## MgBe₂P₂ (space group P-3m1), holes in the valence band
HSE06 + spin-orbit coupling results
peak thermoelectric power factor per relaxation time at 600 K for a thermopower magnitude of 100 μV/K or more: 22 ×10¹⁰ W/(m K² s)

## Ba₂CaIn₂As₄ (space group C2/m), holes in the valence band
HSE06 + spin-orbit coupling results
Seebeck coefficient α for a doping density of 1e+18/cm³ at room temperature: 572 μV/K
Seebeck coefficient α for a doping density of 1e+19/cm³ at room temperature: 374 μV/K
Seebeck coefficient α for a doping density of 1e+20/cm³ at room temperature: 185 μV/K
Seebeck coefficient α for a doping density of 1e+21/cm³ at room temperature: 39 μV/K